Simulation summary

PET-OMat-S (machine-learned potential) run on MgRhCoSi [F-43m], neutral Co-on-Mg antisite, 32-atom cell, from the pure elements finished: formation energy = 0.90 eV
hybrid DFT (HSE06) run on Ti₄VAl₂C₃ [R3m], neutral vacant Ti site (site 3 of 4), relative to the pure elements, supercell of 40 atoms (remark: doubtful: it includes the strain energy of another functional's geometry) finished: formation energy = 4.78 eV
DFT (r2SCAN) run on Ca3Au9Sn2 [C2/m], neutral Au-on-Sn antisite, 28-atom cell, from the pure elements finished: formation energy = 0.14 eV
PET-OMat-S (machine-learned potential) run on CrPt₆Cu [Fm3̄m], neutral Cr antisite on the Cu site, relative to the pure elements, supercell of 32 atoms finished: formation energy = -0.67 eV
DFT (r2SCAN) run on CaGe2O5 [Pbam], neutral Ge vacancy, site 4h at 0.11 0.65 0.5, Ge-rich finished: formation energy = 9.61 eV
DFT-PBEsol run on MgPt₆Pd [Fm3̄m], neutral vacant Pd site, relative to the pure elements, supercell of 32 atoms (remark: doubtful) finished: formation energy = 1.75 eV
DFT (r2SCAN) run on CaZnSnS₄ [Fdd2], neutral vacant Zn site, Zn-rich regime finished: formation energy = 3.59 eV
DFT-PBEsol run on ScNi₂AsO₆ [R3], neutral vacant Ni site (site 2 of 2), relative to the pure elements, supercell of 40 atoms finished: formation energy = 0.62 eV
vdW-DF run on Ca2PtNiN [P4/mmm], neutral Ca-on-Pt antisite, 30-atom cell, from the pure elements (remark: doubtful: it includes the strain energy of another functional's geometry) finished: formation energy = 3.28 eV
PET-OMat-S (machine-learned potential) run on CaMg₂Rh [Pnma], neutral vacant Ca site, relative to the pure elements, supercell of 32 atoms finished: formation energy = 1.98 eV
DFT-PBEsol run on ordered SnSi₂.₅Ge₀.₅C₃ [P1], neutral interstitial Ge, relative to the pure elements, supercell of 28 atoms finished: formation energy = 5.35 eV
optB88-vdW run on FeB-type hafnium monosilicide, neutral interstitial Si, supercell size: 32 atoms, chemical potential limit: Si-rich (remark: doubtful: it includes the strain energy of another functional's geometry) finished: formation energy = 4.96 eV
DFT (r2SCAN) run on Rb₂WClBr₅ [I4mm], neutral vacant Br site (site 1 of 2), relative to the pure elements, supercell of 36 atoms (remark: doubtful: a missing or small moment may come from starting with too little spin, or none) finished: formation energy = 2.72 eV
DFT-PBEsol run on Rb₃NbSeTe₃ [R3m], neutral vacant Rb site, relative to the pure elements, supercell of 32 atoms finished: formation energy = 2.90 eV
DFT-PBEsol run on Cd₆HgS₅Se₂ [R3m], neutral vacant S site (site 2 of 5), relative to the pure elements, supercell of 42 atoms finished: formation energy = 2.79 eV
DFT (r2SCAN) run on CeNiGa [P-62m], neutral Ga vacancy, 27-atom cell, from the pure elements finished: formation energy = 2.51 eV
DFT-PBEsol run on Zr₃Ge [P1], neutral Zr antisite on the Ge site, supercell size: 32 atoms, chemical potential limit: Zr-rich finished: formation energy = 0.83 eV
hybrid DFT (HSE06) run on Ag₃Cu₂Al₃ [P3m1], neutral vacant Cu site (next to 3 Ag and 9 Cu), relative to the pure elements, supercell of 32 atoms (remark: doubtful: it includes the strain energy of another functional's geometry) finished: formation energy = 0.74 eV
DFT (LDA) run on Y₃O [P6₃22], neutral vacant Y site, supercell size: 24 atoms, chemical potential limit: Y-rich (remark: doubtful: it includes the strain energy of another functional's geometry) finished: formation energy = 2.32 eV
DFT-PBEsol run on Y₄Zn₃Ga [R3̄m], neutral vacant Zn site (14-fold site), relative to the pure elements, supercell of 32 atoms finished: formation energy = 1.11 eV
DFT (r2SCAN) run on Gd₃Ga₅O₁₂ garnet, neutral vacant Gd site, Gd-rich regime finished: formation energy = 14.82 eV
MACE-MPA-0 (machine-learned potential) run on SnSi₆ [C2/m], neutral vacant Si site (site 2 of 6), supercell size: 42 atoms, chemical potential limit: Sn-rich finished: formation energy = 2.19 eV
GAM run on Nb₆NiAu [Pm3̄], neutral Ni antisite on the Nb site, relative to the pure elements, supercell of 32 atoms (remark: doubtful: it includes the strain energy of another functional's geometry) finished: formation energy = 0.21 eV
DFT (LDA) run on SnGe3Te4 [Pm], neutral Ge-on-Te antisite (site 3 of 4), 32-atom cell, from the pure elements (remark: doubtful: it includes the strain energy of another functional's geometry) finished: formation energy = 1.72 eV